compound & symmetry & system & functional & remark & result \\
\hline
Li₇AmO₆ & No. 146 & - & r2SCAN meta-GGA & - & mean Bader charge (Li) 0.88 e; mean Bader charge (Am) 2.35 e; mean Bader charge (O) -1.42 e \\
AgGaSnSiP₄ & No. 7 & - & HSE06 hybrid DFT & - & calculated least direct gap 1.31 eV; calculated band gap with spin-orbit coupling 1.30 eV \\
P6₃/mmc Hf(0001)/P4/nmm PbClF(001) stack & - & - & r2SCAN+rVV10 & this method failed a lab check: work of separation & work of separation 1.76 J/m² \\
Y₂Sc₂Rh & No. 15 & - & r2SCAN meta-GGA & - & formation energy -0.4 eV per atom \\
Ba₂Ca₂As₂O & No. 139 & - & r2SCAN with spin–orbit coupling & The undoped crystal's own electrons and holes change the coefficient by 10 μV/K or more up to 10¹⁸ per cm³ at 900 K, and the second set's often at heavier doping and lower temperature too. Those values hang on the gap, and on giving electrons and holes the same relaxation time. r2SCAN usually makes a gap too narrow. HSE06 gives these bands a gap of 0.97 eV & undoped Seebeck coefficient (a, 600 K) -85 μV/K; undoped Seebeck coefficient (a, 900 K) -93 μV/K; undoped Seebeck coefficient (c, 600 K) -168 μV/K; undoped Seebeck coefficient (c, 900 K) -141 μV/K \\
LaCuAl & No. 62 & - & r2SCAN meta-GGA & - & colour CIELAB (L*) 81; colour CIELAB (a*) -1; colour CIELAB (b*) -2; colour CIELAB (C*) 3 \\
amorphous Ge40S32Se28 & - & - & r2SCAN+rVV10 & a learned potential made the glass; this method failed its lab check; its conductivities tend to be low & Allen-Feldman thermal conductivity at 300 K 0.201 W/(m K); thermal diffusivity at 300 K 0.139 mm²/s \\
NaBeAs & No. 187 & - & GGA-PBEsol & - & hole mass (harmonic mean over directions) 0.516 m_e; shear modulus (Hill average) 28.84 GPa; Young's modulus (Hill average) 71.67 GPa; elastic constant C11 157.0 GPa; elastic constant C12 38.00 GPa \\
Pm3̄m MgPd(110)/Fm3̄m Ba₂MgWO₆(110) stack & - & - & r2SCAN+rVV10 & this method failed a lab check: work of separation & work of separation 1.24 J/m² \\
MgV₄Ir₅ & No. 123 & - & r2SCAN meta-GGA & - & plasma frequency 5.22 eV; rms Fermi velocity 4.65 ×10⁵ m/s; resistivity times mean free path 9.17 ×10⁻¹⁶ Ω m²; lowest plasma frequency 4.11 eV; highest plasma frequency 5.69 eV; resistivity times mean free path along best axis 7.70 ×10⁻¹⁶ Ω m² \\
NiPdSi₄ & No. 123 & - & PET-OMAD-S (machine-learned potential) & - & volume 14 Å³ per atom \\
C₈H₆F₈N₄O₈ & No. 14 & - & r2SCAN+rVV10 & - & hole mass (along a) 2.7 m_e \\
BaCaP4O12 & P21/c & - & r2SCAN meta-GGA & - & electrons per atom (filled shells, Ba 5p) 6.0; band centre from the valence band top (filled shells, Ba 5p) -9.58 eV; electrons per atom (filled shells, P 3p) 1.1; band centre from the valence band top (filled shells, P 3p) -5.39 eV; electrons per atom (filled shells, O 2p) 5.1; band centre from the valence band top (filled shells, O 2p) -2.51 eV \\
Ag₈Au₂Sn & No. 12 & - & r2SCAN meta-GGA & metallic, and in good metals electrons carry most of the heat & bulk over shear modulus 4.18; longitudinal sound speed 3.44 km/s; transverse sound speed 1.47 km/s; mean sound speed 1.66 km/s; Debye temperature 189 K; minimum lattice thermal conductivity 0.52 W/(m K) \\
CsTmZnTe₃ & No. 63 & Tm(Cs) center, at the chemical potential limit most favorable to the defect & r2SCAN+rVV10 with HSE06 band edges & further charges may be stable & formation energy with Fermi level at valence band top (charge +2) 0.25 eV; formation energy with Fermi level at valence band top (charge +1) 1.49 eV; formation energy with Fermi level at valence band top (charge 0) 3.08 eV \\
BaPtPbH₂ & No. 194 & - & r2SCAN meta-GGA & - & formation energy -0.6 eV per atom \\
SrLaPd₂Sb₂ & No. 164 & - & GGA-PBEsol & - & bulk modulus 72 GPa \\
AgFeSi2O6 & C2/c & - & r2SCAN+U & - & energy above hull 32 meV/atom; density 4.72 g/cm³ \\
Na₅InCl₈ & No. 65 & - & r2SCAN+rVV10 & - & electron mass (along c) 0.90 m_e; electron mass (along a) 0.93 m_e; electron mass (along b) 1.5 m_e \\
K₄Ce₃PmS₈ & No. 166 & - & r2SCAN+rVV10 & - & electron effective mass 1.30 electron masses \\
Y₂Au₂Ga & No. 65 & - & MACE-MPA-0 (machine-learned potential) & - & lowest optical phonon at the zone centre (negative if imaginary) 55.95 cm⁻¹ \\
NbPt & No. 129 & - & GGA-PBEsol & - & bulk modulus 235 GPa \\
Ta₅Mo₄Mn & No. 123 & - & r2SCAN meta-GGA & - & resistivity at 300 K (a) 4.9 μΩ cm; resistivity at 300 K (c) 7.4 μΩ cm \\
KLiSO₄ & No. 159 & - & diffusion Monte Carlo on cohesion (with LDA's fixed nodes) & - & cohesive energy by diffusion Monte Carlo 4.47 eV per atom \\